Computed values

[r2SCAN meta-GGA] hexagonal HfMnAs2 (space group P-6m2): g(E_F) = 0.48 per eV per atom
[r2SCAN meta-GGA] Y2CrO6 (space group I-42m): highest polar LO phonon frequency = 1049 cm^-1